Simulation summary

| Crystal | Symmetry | Theory | Result |
|---|---|---|---|
| RbHg$_{2}$ScTe$_{4}$ | I222, No. 23 | PBEsol | cell volume V (Z = 2) 591.2 Å³ |
| Cu$_{2}$AgSnP$_{7}$ | P2$_{1}$, No. 4 | HSE06 | cell volume (22 atoms) 408.8 Å³ |
| magnesium iodide | R$\bar{3}$m, No. 166 | HSE06+D3 | unit cell volume (hexagonal axes) 636.3 Å³; number of atoms in the cell 18 |
| ordered PbSi$_{0.25}$Ge$_{0.75}$ | R3m, No. 160 | HSE06 | cell volume (hexagonal axes, 24 atoms) 723.8 Å³ |
| PrMg2Cu9 | P63/mmc | r2SCAN | unit-cell volume (Z = 2) 350.4 Å³ |
| Ba2Sn3S8 | C2/m | HSE06 | cell volume V (Z = 2) 718.4 Å³; volume per atom 27.63 Å³ |
| Zn$_{4}$GeSi$_{3}$Sb$_{8}$ | P$\bar{4}$, No. 81 | PBE | volume of the conventional unit cell 463.3 Å³; number of formula units Z 1 |
| MgTl$_{2}$Cl$_{4}$ | C2/m, No. 12 | r2SCAN | unit cell volume 374.3 Å³; number of atoms in the cell 14 |
| MgMoF$_{6}$ | C2/m, No. 12 | CHGNet 0.3.0+D3(BJ) (machine-learned potential) | unit cell volume (16 atoms) 211.4 Å³ |
| Cs2KYH6 | Fm-3m | PBE0 | volume of the unit cell 894.8 Å³; number of atoms in the cell 40 |
| CsMnCrTe2 | Cccm | r2SCAN | volume of the unit cell (Z = 4) 638.2 Å³; volume per atom 31.91 Å³ |
| silver hydrogen phosphate | Pmn2$_{1}$, No. 31 | r2SCAN | unit cell volume (Z = 2) 198.9 Å³ |
| Mg2Cd3S4Se | R3m | PBEsol | cell volume (hexagonal axes) 734.8 Å³; number of formula units Z 3 |
| cesium lithium tungstate | I$\bar{4}$, No. 82 | PBE0 | unit-cell volume (14 atoms) 311.7 Å³; volume per atom 22.26 Å³ |
| C$_{4}$H$_{10}$K$_{2}$O$_{12}$P$_{4}$Zn$_{2}$ | P$\bar{1}$, No. 2 | r2SCAN+rVV10 | cell volume 743.2 Å³; number of formula units Z 2 |
| ordered Na$_{0.5}$Li$_{0.5}$NbO$_{3}$ | R3, No. 146 | SevenNet-0 (machine-learned potential) | unit cell volume (hexagonal axes) 359.9 Å³; number of atoms in the cell 30; volume per atom 12.00 Å³ |
| Ta$_{3}$Ni | Pm$\bar{3}$n, No. 223 | SOGGA | cell volume V 127.3 Å³; number of atoms in the cell 8 |
| TiZnGa$_{2}$ | P4/mmm, No. 123 | r2SCAN+rVV10 | unit cell volume 58.72 Å³; number of atoms in the cell 4 |
| Cr$_{6}$CoRu | Pm$\bar{3}$, No. 200 | PBEsol | unit cell volume (8 atoms) 91.85 Å³ |
| γ′-GaSe | R-3m | r2SCAN+D3(BJ)-ATM | volume of the unit cell (hexagonal axes) 297.5 Å³; number of formula units Z 6 |
| HfNbCN | I4$_{1}$md, No. 109 | r2SCAN+SOC | volume of the unit cell (Z = 4) 184.4 Å³ |
| AgPt$_{3}$O$_{6}$ | Cmmm, No. 65 | r2SCAN | unit-cell volume 233.8 Å³; number of formula units Z 2; volume per atom 11.69 Å³ |
| TiMo3SSe7 | Pm | optB88-vdW | unit-cell volume (Z = 1) 254.7 Å³ |
| Cs2PbCd2Se4 | C2/m | r2SCAN+rVV10 | unit cell volume (18 atoms) 584.5 Å³ |
| Fe$_{3}$In | P6$_{3}$/mmc, No. 194 | r2SCAN | cell volume V (Z = 2) 113.0 Å³; volume per atom 14.12 Å³ |
| yttrium niobate | P2$_{1}$/c, No. 14 | PBE | cell volume V (12 atoms) 160.1 Å³ |
| In$_{2}$HfO$_{5}$ | P2$_{1}$/c, No. 14 | r2SCAN | unit-cell volume 794.2 Å³; number of atoms in the cell 64 |
| Ti3N4 | I4/mmm | r2SCAN | unit cell volume 143.4 Å³; number of formula units Z 2 |
| ZnNbF$_{6}$ | Fm$\bar{3}$m, No. 225 | PET-MAD-S 1.6 (machine-learned potential) | volume of the unit cell 508.4 Å³; number of formula units Z 4 |
| MoAgPt | I4mm, No. 107 | OFR2 | cell volume V 93.56 Å³; number of atoms in the cell 6 |
| Hg$_{2}$ZnTe$_{3}$ | I$\bar{4}$m2, No. 119 | LDA | conventional cell volume (12 atoms) 375.7 Å³; volume per atom 31.31 Å³ |
| Sn2O3 | P21/c | MACE-MPA-0 (machine-learned potential) | cell volume V 291.3 Å³; number of formula units Z 4 |